Computed values

Cu1 Fe2 Li1 S4 (space group P1̄) by DFT (r2SCAN) → unit cell volume 294.7 Å³, number of atoms in the cell 16